{"formula": "triclinic CrRb2CsF6", "sg": "P-1", "xc": "r2SCAN+U", "unit cell volume [Å³]": 195.5, "number of formula units Z": 1}
{"formula": "tetragonal Sc2CuLiS4", "sg": "I-42m", "xc": "DFT (LDA)", "unit cell volume (16 atoms) [Å³]": 326.8}